[r2SCAN+U, with HSE06's ε∞] Ba9Ca3La4Fe8O30 (P1): largest coupling of a longitudinal thickness vibration = 0.5 %, largest longitudinal piezoelectric voltage coefficient = 16.2 mV m/N, largest harvesting figure e31,f²/ε = 1.2 GPa, largest coupling of a shear thickness vibration = 1.0 %